| Compound | Symmetry | System | Method | Remark | Result |
|---|---|---|---|---|---|
| P31c Si3N4(10-10) on Fm-3m Na2S(110) | - | - | r²SCAN+rVV10 with HSE06 band edges | - | valence band offset ΔEv (positive if lower in the substrate) -0.55 eV; conduction band offset ΔEc (positive if lower in the substrate) 2.01 eV |
| rhombohedral perovskite AlLaO₃ | - | V_La, in the growth limit that most favours this defect | r²SCAN with HSE06 band edges | - | formation energy E_f of the defect with charge +1 for a Fermi level at the top of the valence band 5.84 eV; formation energy E_f of the defect with charge -2 for a Fermi level at the top of the valence band 7.02 eV; formation energy E_f of the defect with charge -3 for a Fermi level at the top of the valence band 8.28 eV |
| Ru₈La₃B₆ | Fmmm, #69 | - | DFT (r2SCAN) | - | abs. cross section per particle volume (small sphere in water, 400–700 nm) 14 μm²/μm³; abs. cross section per particle volume (small sphere in water, 700–1350 nm) 5.8 μm²/μm³ |
| TiNi₂O₄ | Fd3̄m, #227 | - | r²SCAN+U | - | maximum local magnetic moment 1.69 Bohr magnetons; saturation magnetisation μ_0M_s 0.64 T; energy of the lowest non-ferromagnetic order relative to the ferromagnetic state 1 meV per magnetic atom |
| Rb3Tl3CuCl8 | C2/m | - | r²SCAN+U+rVV10 | - | energy above the convex hull 84 meV/atom; D_calc 3.99 g/cm³; DFT+SOC formation energy -1.404 eV atom⁻¹ |
| BaSrNI | R-3m | at 300 K | r²SCAN+rVV10 | - | κ_lat (a axis) 2.4 W/(m K); lattice thermal conductivity along the b axis 2.4 W/(m K); LTC along the c-axis 1.8 W/(m K) |
| KFeTi2O6 | C2/c | F substituting for O (site 3 of 3), 1 in 24 | DFT (r2SCAN) | not the ground state | total spin magnetic moment of the cell 19 Bohr magnetons; maximum atom-resolved spin moment 3.783 Bohr magnetons |
| Ir₃Ni | C2/m, #12 | - | DFT (r2SCAN) | - | ρ × λ (worst axis) 12.8 ×10⁻¹⁶ Ω m²; transport spin polarization -3 % |
| Bi₂MgCa₂ | Cmc2₁, #36 | - | r²SCAN+rVV10 | - | maximum phonon wavenumber 279 cm⁻¹; highest zone-centre LO frequency 263 cm⁻¹; first moment of the normalized phonon density of states 130 cm⁻¹; Debye characteristic temperature from the first moment of the phonon spectrum 249 K; largest frequency gap in the phonon band structure 31 cm⁻¹; zero-point energy (ZPE) 24.1 meV/atom |
| rhombohedral AlBiO₃ | R3c, #161 | Oᵢ | r²SCAN with HSE06 band edges | further charges may be stable | no. of unpaired electrons for defect charge +1 1; no. of unpaired electrons for defect charge 0 0.00; no. of unpaired electrons for defect charge -2 0.00 |
| Ta3RuRh2 | P4/mmm | - | DFT (r2SCAN) | - | total DOS at the Fermi energy calculated with SOC 0.90 per eV per atom; E_coh with spin-orbit coupling 6.95 eV atom⁻¹ |
| ThHo₈ | I4/mmm, #139 | - | isotropic Eliashberg theory in r²SCAN | - | r2SCAN superconducting transition temperature from isotropic Eliashberg theory 4.4 K |